Computed values

We ran r2SCAN+rVV10 on Bi2Ir (space group P2_1/c) and found that its unit cell volume is 296.3 Å³, its number of atoms in the cell is 12 and its volume per atom is 24.69 Å³.
We ran r2SCAN meta-GGA on Rb2GeCl4 (space group I4/mmm) and found that its unit cell volume (14 atoms) is 445.3 Å³.
We ran SevenNet-0 (machine-learned potential) on Fe3SO6 (space group R3) and found that its unit cell volume (hexagonal axes) is 393.2 Å³ and its number of formula units Z is 3.
We ran r2SCAN meta-GGA on Mo2SrO7 (space group P-1) and found that its unit cell volume is 1128 Å³, its number of atoms in the cell is 80 and its volume per atom is 14.10 Å³.
When GeC5Si2 (space group Cm) is calculated with r2SCAN meta-GGA, the unit cell volume is 151.9 Å³ and the number of formula units Z is 2.
When BaRb2Br4 (space group I-42d) is calculated with r2SCAN+rVV10, the unit cell volume (28 atoms) is 983.6 Å³.
We ran r2SCAN meta-GGA on PdFe (space group Pmmm) and found that its unit cell volume (Z = 6) is 164.8 Å³.
We ran DFT-LDA on Al4N3P (space group P-6m2) (remark: doubtful: it relaxed to a cell whose proportions differ from the given one's by over 8%) and found that its unit cell volume is 133.8 Å³, its number of atoms in the cell is 8 and its volume per atom is 16.72 Å³.